{"formula": "TaTe3", "sg": "Cmcm", "xc": "r2SCAN+rVV10", "plasma frequency [eV]": 3.19, "rms Fermi velocity [×10⁵ m/s]": 4.90, "resistivity times mean free path [×10⁻¹⁶ Ω m²]": 25.0, "lowest plasma frequency [eV]": 1.42, "highest plasma frequency [eV]": 4.49, "resistivity times mean free path along best axis [×10⁻¹⁶ Ω m²]": 12.9}
{"formula": "HfO2", "sg": "Pca21", "case": "interstitial Ru", "xc": "r2SCAN with HSE06 band edges", "remark": "further charges may be stable", "unpaired electrons (charge +4)": 2, "unpaired electrons (charge +3)": 1, "unpaired electrons (charge +2)": 0.00, "unpaired electrons (charge 0)": 0.00, "unpaired electrons (charge -2)": 0.00}
{"formula": "YScPdCu", "sg": "Amm2", "xc": "r²SCAN", "plasma frequency [eV]": 3.79, "rms Fermi velocity [×10⁵ m/s]": 4.23, "resistivity times mean free path [×10⁻¹⁶ Ω m²]": 15.7, "lowest plasma frequency [eV]": 3.05, "highest plasma frequency [eV]": 4.14, "resistivity times mean free path along best axis [×10⁻¹⁶ Ω m²]": 13.1}
{"formula": "ordered Ba₁.₅Sr₀.₅ZnWO₆", "sg": "R3m", "xc": "r²SCAN", "energy above hull [meV/atom]": 6, "cohesive energy [eV/atom]": 5.74, "density [g/cm³]": 7.49, "formation energy with spin-orbit coupling [eV/atom]": -2.694}
{"formula": "Y₂CoCuO₆", "sg": "R3̄", "xc": "M06-SX", "net magnetic moment [μB per atom]": 0.20}
{"formula": "Ca₄Au₁₀In₃", "sg": "Cmce", "xc": "r²SCAN", "resistivity times mean free path along worst axis [×10⁻¹⁶ Ω m²]": 30.7}
{"formula": "C₁₀H₁₂N₄O₅", "sg": "P1̄", "xc": "r2SCAN+rVV10", "volume [Å³ per atom]": 8.5}
{"formula": "FeCoNi₃ (001) surface", "sg": "Cmcm", "case": "thickness t = 6.9 Å", "xc": "HISS", "remark": "doubtful: it includes the strain energy of another functional's geometry", "surface energy [J/m²]": 1.50}
{"formula": "P21/c As2Se3(010) on Fm-3m SrSe(100)", "xc": "r2SCAN+rVV10", "work of separation [J/m²]": 0.346, "shortest distance across [Å]": 3.20, "interface dipole [eV]": 0.387}
{"formula": "Ti₆Nb₂MoNi₃", "sg": "Cmmm", "xc": "BLYP", "density of states within about 0.4 eV of the Fermi level [states/eV per atom]": 1.101}
{"formula": "TiRh2Zn", "sg": "P4/mmm", "xc": "r2SCAN+rVV10", "density of states within about 0.2 eV of the Fermi level [states/eV per atom]": 0.266, "mean Fermi velocity [10⁵ m/s]": 2.831}
{"formula": "TlPu(CO₃)₂", "sg": "C2/c", "xc": "HSE", "calculated band gap [eV]": 3.61}
{"formula": "NaTaWN₄", "sg": "P1̄", "xc": "r²SCAN", "formation energy [eV per atom]": -0.80}
{"formula": "AgCd₃ (111) surface", "sg": "Fm3̄m", "xc": "r²SCAN", "remark": "perhaps lowered by a distortion", "surface energy [J/m²]": 0.62}
{"formula": "ScInS₂", "sg": "R3̄m", "case": "fluorine substitutional on sulfur (FS), at the chemical potential limit most favorable to the defect", "xc": "r2SCAN with HSE06 band edges", "formation energy with Fermi level in mid gap [eV]": 0.64}
{"formula": "hexagonal Sr (0001)/rhombohedral Sb (0001) interface", "xc": "r2SCAN+rVV10", "work of separation [J/m²]": 1.26, "shortest distance across [Å]": 3.38, "contact potential [eV]": -1.50}
{"formula": "Sm(SeO₃)Cl", "sg": "Pnma", "case": "native oxygen interstitial (Oᵢ)", "xc": "r2SCAN with HSE06 band edges", "remark": "further charges may be stable", "unpaired electrons (charge +2)": 2, "unpaired electrons (charge 0)": 0.00, "unpaired electrons (charge -1)": 1, "unpaired electrons (charge -2)": 0.00}
{"formula": "Ti₃Pt₃Ge₂Sn", "sg": "I4̄m2", "xc": "r²SCAN", "remark": "doubtful", "mean electronic relative permittivity": 17.92, "long-wavelength refractive index (mean over directions)": 4.233}
{"formula": "NiPtO₄", "sg": "P3̄m1", "case": "-2% [0001] uniaxial strain", "xc": "SCAN0", "calculated smallest direct gap [eV]": 2.519}
{"formula": "CaAuSb (0001) surface", "sg": "P6₃/mmc", "case": "terminated by a half-occupied layer of Ca over AuSb", "xc": "r²SCAN", "outer atoms move out from slab middle (Ca) [Å]": -0.56}
{"formula": "BeCd₄S₅", "sg": "I4̄m2", "xc": "GGA-PBEsol", "lowest optical phonon at the zone centre (negative if imaginary) [cm⁻¹]": 40.66}
{"formula": "rhombohedral BiFeO₃ (112̄0)/cubic GaAs (110) interface", "xc": "r2SCAN+rVV10", "shortest distance across [Å]": 1.86}
{"formula": "Ba₂NpNbO₆", "sg": "C2/m", "xc": "r²SCAN", "density [g/cm³]": 7.39, "energy above competing phases [meV/atom]": 37, "cohesive energy [eV/atom]": 6.43, "states at Fermi level [per eV per atom]": 0.07}
{"formula": "Rb2NaYbF6", "sg": "R-3", "xc": "r²SCAN", "mean Bader charge (Rb) [e]": 0.91, "mean Bader charge (Na) [e]": 0.90, "mean Bader charge (Yb) [e]": 2.28, "mean Bader charge (F) [e]": -0.83}
{"formula": "Nd₄N₂Te₃", "sg": "Pnma", "case": "at a temperature of 600 K", "xc": "r2SCAN+rVV10", "median free path (heat carriers) [nm]": 5.5, "median speed (heat carriers) [km/s]": 1.8, "median lifetime (heat carriers) [ps]": 3.4}
{"formula": "Al₅P₃Se₃", "sg": "Pmm2", "xc": "r²SCAN", "mean static permittivity": 8.8, "mean polar phonon [meV]": 45, "mean phonon [meV]": 33}
{"formula": "β-Ga2O3", "sg": "C2/m", "case": "C on O's site next to N on O's site", "xc": "HSE", "remark": "C_O–N_O(+4) may not be converged; the host may rearrange around C_O–N_O(+4); shallow levels aren't counted", "highest stable charge [e]": 4}
{"formula": "Cs₂ReBr₆", "sg": "Fm3̄m", "xc": "r2SCAN+rVV10", "mean electron effective mass [electron masses]": 1.90}
{"formula": "In₁₂SnBi₇", "sg": "R3̄", "xc": "r2SCAN+rVV10", "mean Bader charge (In) [e]": 0.16, "mean Bader charge (Sn) [e]": 0.23, "mean Bader charge (Bi) [e]": -0.31}
{"formula": "ScYSe3", "sg": "P21/m", "xc": "HSE", "lowest optical phonon at the zone centre (negative if imaginary) [cm⁻¹]": 44.55}
{"formula": "Sr₅Bi₂O₂", "sg": "P4/mmm", "case": "hole carriers", "xc": "r2SCAN+SOC", "remark": "The undoped crystal's own electrons and holes change the coefficient by 10 μV/K or more up to 10¹⁸ per cm³ at 600 K and up to 10¹⁹ at 900 K, and the second set's often at heavier doping and lower temperature too. Those values hang on the gap, and on giving electrons and holes the same relaxation time. r2SCAN usually makes a gap too narrow. HSE06 gives these bands a gap of 0.63 eV", "Seebeck coefficient at 900 K (doping 1e+18 per cm³) [μV/K]": 137, "Seebeck coefficient at 900 K (doping 1e+19 per cm³) [μV/K]": 296, "Seebeck coefficient at 900 K (doping 1e+20 per cm³) [μV/K]": 156}
{"formula": "ordered Al₀.₈Ga₀.₂P₀.₈As₀.₂", "sg": "Imm2", "xc": "PET-OMat-S (machine-learned potential)", "volume [Å³ per atom]": 21.4}